First-principles data

formula & space group & functional & C44 [GPa] & C55 [GPa] & C66 [GPa] \\
\hline
LaIr$_{2}$Ga$_{5}$ & Immm, No. 71 & r2SCAN & 39.3 & 28.2 & 55.7 \\